DFT results

Q: What does r2SCAN+U+rVV10 give for CdCl2-type manganese(II) chloride?
A: The in-plane electron effective mass m*_ab is 1.2 m₀.

Task: estimate the r2SCAN+U result for monoclinic CrCo3O8 (Cc, no. 9).
Answer: electron effective mass along a 1.8 m₀ and electron effective mass along b 3.7 m₀

Q: What does r2SCAN+rVV10 give for tetragonal CdBa2Te2F2 (P-4m2, no. 115)?
A: The in-plane electron effective mass m*_ab is 0.25 m₀ and the electron effective mass along [001] is 0.65 m₀.

Task: estimate the r2SCAN+rVV10 result for C11H9N3O2S (P21).
Answer: electron effective mass along a 2.2 m₀ and electron effective mass along b 4.9 m₀

Task: estimate the r2SCAN+U result for Li2FeTiO4 (Cc).
Answer: electron effective mass along a 1.1 m₀ and electron effective mass along b 1.3 m₀

Q: What does r2SCAN+rVV10 give for Cs2OsO4 (Cmcm)?
A: The electron effective mass along a is 5.7 m₀, the electron effective mass along [001] is 16 m₀ and the electron effective mass along b is 38 m₀.

Q: What does r²SCAN give for orthorhombic ScYSe3 (Pnma, no. 62)?
A: The electron effective mass along [001] is 0.86 m₀, the electron effective mass along b is 1.3 m₀ and the electron effective mass along a is 2.3 m₀.

Q: What does r2SCAN+U give for monoclinic HfMnSr2O6 (C2/m, no. 12)?
A: The conduction-band effective mass along the bc-plane normal is 0.57 m₀, the electron effective mass along [001] is 0.77 m₀ and the electron effective mass along b is 0.78 m₀.

Task: estimate the r2SCAN+rVV10 result for HgB2C8N8 (P-3m1).
Answer: in-plane electron effective mass m*_ab 1.2 m₀ and electron effective mass along [001] 2.1 m₀

Q: What does r²SCAN give for CaP7 (P21/c)?
A: The effective mass of electrons at an angle of 12° to the crystallographic a axis is 0.59 m₀, the electron effective mass along b is 0.62 m₀ and the electron effective mass along a direction 12° from the reciprocal axis c* is 1.1 m₀.

Task: estimate the r²SCAN result for monoclinic Na4KF5 (C2/m, no. 12).
Answer: electron effective mass along b 0.56 m₀, effective mass of electrons at an angle of 14° to [101] 0.57 m₀ and effective mass of electrons at an angle of 4° to [10−1] 0.58 m₀

Task: estimate the r²SCAN result for monoclinic BiHoLi2S4 (P2/m, no. 10).
Answer: electron effective mass along b 0.22 m₀, electron effective mass along [001] 0.46 m₀ and conduction-band effective mass along the bc-plane normal 21 m₀

Q: What does r²SCAN give for orthorhombic PtHgMgO4 (Imma, no. 74)?
A: The electron effective mass along a is 0.42 m₀, the electron effective mass along [001] is 0.48 m₀ and the electron effective mass along b is 0.63 m₀.

Task: estimate the r2SCAN+rVV10 result for triclinic C9H8F7NSi (P-1, no. 2).
Answer: effective mass of electrons at an angle of 4° to the crystallographic a axis 4.1 m₀, effective mass of electrons at an angle of 8° to [1−1−1] 9.7 m₀ and effective mass of electrons at an angle of 12° to [01−1] 46 m₀

Task: estimate the r²SCAN result for LaB3O6 (C2/c).
Answer: effective mass of electrons at an angle of 7° to the crystallographic a axis 47 m₀

Q: What does r2SCAN+rVV10 give for C12H6N18ORb2 (C2/c)?
A: The effective mass of electrons in the [10−1] direction is 12 m₀, the effective mass of electrons at an angle of 5° to [101] is 15 m₀ and the electron effective mass along b is 42 m₀.

Task: estimate the r2SCAN+rVV10 result for monoclinic C5H18Cl3N5O3RuS (P21, no. 4).
Answer: effective mass of electrons at an angle of 24° to [10−1] 4.8 m₀ and effective mass of electrons at an angle of 5° to [101] 20 m₀

Q: What does r²SCAN give for trigonal InNaSiF6 (P312, no. 149)?
A: The in-plane electron effective mass m*_ab is 0.85 m₀ and the electron effective mass along [001] is 1.4 m₀.

Task: estimate the r²SCAN result for trigonal GdRb3Sb2O6 (P-3m1, no. 164).
Answer: in-plane electron effective mass m*_ab 0.81 m₀ and electron effective mass along [001] 1.5 m₀

Q: What does r2SCAN+rVV10 give for C12H12N2O2 (C2/c)?
A: The effective mass of electrons along the ab-plane normal is 5.9 m₀, the electron effective mass along a is 20 m₀ and the electron effective mass along b is 31 m₀.

Q: What does r²SCAN give for rhombohedral BaNb2O11As2 (R-3m, no. 166)?
A: The in-plane electron effective mass m*_ab is 0.59 m₀.

Q: What does r²SCAN give for monoclinic Be2MgBaF8 (C2/m, no. 12)?
A: The m_e* (6° from [001]) is 0.77 m₀ and the conduction-band effective mass normal to that direction is 0.57 m₀.

Q: What does r2SCAN+rVV10 give for monoclinic C20H12CuN2O4 (C2/c, no. 15)?
A: The electron effective mass along a is 8.5 m₀ and the electron effective mass along b is 11 m₀.

Q: What does r²SCAN give for monoclinic dibarium trisilicate (Ba2Si3O8) (P21, no. 4)?
A: The m_e* (10° from [001]) is 0.44 m₀, the effective electron mass at 10° to the a* axis is 0.49 m₀ and the electron effective mass along b is 0.52 m₀.

Q: What does r²SCAN give for NaMoO3F (P21/m)?
A: The electron effective mass along b is 1.1 m₀ and the effective mass of electrons at an angle of 6° to [101] is 48 m₀.

Task: estimate the r²SCAN result for monoclinic germanium dioxide (GeO2) (C2/c, no. 15).
Answer: effective electron mass at 10° to the a* axis 0.42 m₀, m_e* (10° from [001]) 0.52 m₀ and electron effective mass along b 0.60 m₀

Q: What does r²SCAN give for tetragonal ScGeSbO6 (P42nm, no. 102)?
A: The in-plane electron effective mass m*_ab is 0.39 m₀ and the electron effective mass along [001] is 0.37 m₀.

Q: What does r2SCAN+rVV10 give for orthorhombic BaSeS (Cmcm, no. 63)?
A: The electron effective mass along [001] is 0.44 m₀, the electron effective mass along a is 0.84 m₀ and the electron effective mass along b is 1.5 m₀.

Q: What does r²SCAN give for SrMnOSe (P21/m)?
A: The electron effective mass along b is 0.27 m₀, the effective electron mass at 11° to the a* axis is 0.33 m₀ and the m_e* (11° from [001]) is 0.55 m₀.

Task: estimate the r2SCAN+rVV10 result for orthorhombic Tm2S2ICl (Pmm2, no. 25).
Answer: electron effective mass along a 0.39 m₀, electron effective mass along [001] 0.85 m₀ and electron effective mass along b 1.6 m₀

Q: What does r2SCAN+rVV10 give for triclinic C10H14CoN8O2 (P-1, no. 2)?
A: The effective electron mass along a direction 6° from [010] is 39 m₀.

Q: What does r2SCAN+rVV10 give for monoclinic ThBa2Li2S5 (C2/m, no. 12)?
A: The electron effective mass along b is 0.44 m₀, the effective mass of electrons at an angle of 10° to the crystallographic a axis is 0.60 m₀ and the electron effective mass along a direction 10° from the reciprocal axis c* is 1.1 m₀.